formula	symmetry	case	functional	remark	result
Tl3CrBr6	P21/c	-	r2SCAN+U+rVV10	-	energy above hull 27 meV/atom; density 6.05 g/cm³; formation energy with spin-orbit coupling -0.899 eV/atom
Ti2Al	Pnma	-	r2SCAN	-	volume 17 Å³ per atom
SrNiC	P4/nmm, tetragonal	-	r2SCAN+rVV10	-	field gradient Vzz (Sr) -8.46 ×10²¹ V/m²; field gradient's asymmetry (Sr) 0.00; quadrupole coupling size (Sr) 62.4 MHz; highest NQR line (Sr) 10.4 MHz; field gradient Vzz (Ni) 0.80 ×10²¹ V/m²; field gradient's asymmetry (Ni) 0.00
θ-Al2O3	C2/m	Mg on Al's site, site 4i at 0.34 0 0.18	r2SCAN with HSE06 band edges	further charges may be stable	unpaired electrons (charge 0) 1; unpaired electrons (charge -1) 0.00
ordered GaSb0.5As0.5	I-42d, tetragonal	n-type carriers	HSE06 + spin-orbit coupling	-	highest power factor over relaxation time (300 K) 12 ×10¹⁰ W/(m K² s); highest power factor over relaxation time (600 K) 41 ×10¹⁰ W/(m K² s); highest power factor over relaxation time (900 K) 88 ×10¹⁰ W/(m K² s)
chalcopyrite silver indium selenide	-	Ta_Ag defect, sublattice concentration 1/8	PBEsol	doubtful: the moment doesn't fit the electron count, so bands are partly filled on this k-mesh	net spin moment of the cell 0.777 μB; largest spin moment on one atom 0.358 μB
LiZrCoSi	P-43m, cubic	-	HSE06	-	magnetic moment 0.2 μB per atom
juangodoyite Na2Cu(CO3)2	P21/c	-	r2SCAN	-	effective density of valence states at 300 K 7.4e+19 per cm³; distance to the next valence band of its spin 0.23 eV; distance to the valence top of the other spin 0.49 eV